formula & space group & case & theory & remark & strain energy E$_s$ [meV per atom] & σ (uniaxial, tension positive) [GPa] \\
\hline
monoclinic As$_4$Bi$_4$GaIn$_7$ & Pm, #6 & +1% uniaxial strain along [010] & r2SCAN & - & 0.559 & 0.573 \\
InGaAsP & P-4m2 & -0.75% uniaxial strain along [001] & r2SCAN-L & - & 0.786 & -0.581 \\
trigonal magnesium cadmium sulfide MgCd$_3$S$_4$ & P3m1, #156 & +3% uniaxial strain along [0001] & LDA & - & 4.376 & 2.139 \\
tetragonal Sc-Pt-Sn compound Sc$_5$Pt$_4$Sn & P4/mmm, #123 & +1.6% uniaxial strain along [100] & r2SCAN & doubtful: the k-mesh, or the interpolation on it, may be too coarse & 0.695 & 0.245 \\